First-principles data

Co8BC3 [C2/m], no spin; optB86b-vdW (remark: doubtful: it includes the strain energy of another functional's geometry); energy relative to the ferromagnetically initialized state 0.09 meV per Co atom